Computed values

C4H6Cl10Ge4 in P-1, #2
functional: HSE06+D3
cell volume (Z = 1): 496.2 Å³
volume per atom: 20.68 Å³

NaFeO6Cl in P312, #149
functional: AM05
cell volume: 102.0 Å³
number of formula units Z: 1

stishovite (SiO2) in P42/mnm
functional: PBEsol
cell volume (Z = 2): 47.20 Å³

BaGe2PN5 in P212121, #19
functional: r2SCAN+rVV10
cell volume (36 atoms): 485.6 Å³

CuTiO2 in P-1
functional: r2SCAN+U
cell volume (Z = 12): 573.6 Å³

CuAlSSe in Cc, #9
functional: LDA
cell volume (16 atoms): 308.3 Å³

Zr5GaBi in P-6, #174
functional: r²SCAN
cell volume (Z = 9): 1417 Å³
volume per atom: 22.49 Å³

1T-MoTe2 in P-3m1
functional: LDA
cell volume: 74.00 Å³
number of formula units Z: 1

Fe2CoNi2 in I4mm, #107
functional: PBEsol
cell volume (10 atoms): 107.0 Å³
volume per atom: 10.70 Å³

Sc2AsSe in R-3m, #166
functional: PBEsol
cell volume (hexagonal axes): 237.4 Å³
number of atoms in the cell: 12

KSb in P21/c, #14
functional: r2SCAN+D3
cell volume: 596.2 Å³
number of formula units Z: 8

Cu2NiAlS4 in C2, #5
functional: r²SCAN
cell volume (32 atoms): 570.6 Å³

In2V3Cl8 in P63mc, #186
functional: r2SCAN+rVV10
cell volume (26 atoms): 681.5 Å³
volume per atom: 26.21 Å³

Ta7Fe6 in R-3m, #166
functional: CHGNet 0.3.0 (machine-learned potential)
cell volume (hexagonal axes): 571.8 Å³
number of atoms in the cell: 39

wurtzite-derived Zn2PN3
functional: r2SCAN+D4
cell volume (24 atoms): 247.9 Å³

MnAl3Ge in I4/mmm
functional: r²SCAN
cell volume (20 atoms): 312.2 Å³